Task: estimate the SevenNet-0 (machine-learned potential) result for VO [P-62m] (remark: doubtful: it relaxed to a cell whose proportions differ from the given one's by over 8%).
Answer: volume of the unit cell (Z = 3) 68.86 Å³